Calculated properties

trigonal AgCu5Sn6 (space group No. 164); r2SCAN meta-GGA; cell volume (Z = 1): 232.5 Å³
orthorhombic ZrWSi (space group No. 69); r2SCAN+SOC; cell volume V (24 atoms): 391.5 Å³
orthorhombic Ba2TiPbO6 (space group No. 38); HSE06 hybrid DFT; cell volume V: 288.9 Å³; number of atoms in the cell: 20
orthorhombic SrCoGe2 (space group No. 63); r2SCAN meta-GGA; cell volume V: 315.4 Å³; number of formula units Z: 4
hexagonal Lu2AlAs3 (space group No. 187); GGA-PBEsol; cell volume: 128.3 Å³; number of atoms in the cell: 6
monoclinic ordered Sn0.5Si0.5HfO4 (space group No. 6); SevenNet-0+D3(BJ) (machine-learned potential); unit cell volume (12 atoms): 135.3 Å³
monoclinic SnSi3CGe3 (space group No. 8); GFN1-xTB (tight binding); volume of the conventional unit cell: 324.9 Å³; number of atoms in the cell: 16; volume per atom: 20.31 Å³
MnVF4 (space group Cmmm); r2SCAN+U; cell volume V: 154.0 Å³; number of formula units Z: 2; volume per atom: 12.83 Å³
monoclinic cobalt monogermanide (space group No. 12); GGA-PBEsol; unit cell volume: 205.2 Å³; number of atoms in the cell: 16
PbVO3 (space group P4mm); PET-OMat-S (machine-learned potential); unit cell volume (Z = 1): 72.74 Å³
tetragonal LaMn2Si2 (space group No. 139); r2SCAN meta-GGA; cell volume (Z = 2): 185.2 Å³; volume per atom: 18.52 Å³
trigonal Cd6S5Se (space group No. 156); Stillinger-Weber (force field); cell volume V (12 atoms): 303.5 Å³
monoclinic In2Hf2O7 (space group No. 12); DFT-LDA; conventional cell volume (22 atoms): 318.1 Å³; volume per atom: 14.46 Å³
Na2TmScO4 (space group R-3m); r2SCAN meta-GGA; cell volume (hexagonal axes, Z = 3): 297.4 Å³
rhombohedral PdAg6 (space group No. 166); GFN1-xTB (tight binding); unit cell volume (hexagonal axes): 390.1 Å³; number of formula units Z: 3
tetragonal B2AsSb (space group No. 115); WC; unit-cell volume: 64.27 Å³; number of atoms in the cell: 4; volume per atom: 16.07 Å³
rhombohedral BaPbS2 (space group No. 166); r2SCAN+rVV10; cell volume (hexagonal axes, 12 atoms): 352.4 Å³
trigonal Ga6AsP2Sb3 (space group No. 157); GGA-PBE; cell volume (12 atoms): 309.2 Å³
hexagonal Nb4MnS8 (space group No. 194); GGA-PBEsol (remark: not the ground state); volume of the conventional unit cell (Z = 2): 444.6 Å³
B2 LaAg; revTPSS; unit cell volume: 53.66 Å³; number of formula units Z: 1
orthorhombic Ga2AlP2Bi (space group No. 44); MACE-MPA-0 (machine-learned potential); cell volume: 291.9 Å³; number of atoms in the cell: 12
K2Cd2F4BrCl (space group I4mm); vdW-DF3-opt2; conventional cell volume: 440.0 Å³; number of atoms in the cell: 20
cubic MnAu2Zn (space group No. 225); r2SCAN meta-GGA; volume of the unit cell: 256.5 Å³; number of atoms in the cell: 16
tetragonal germanium monoselenide (GeSe) (space group No. 139); DFT-LDA; volume of the conventional unit cell: 83.30 Å³; number of atoms in the cell: 4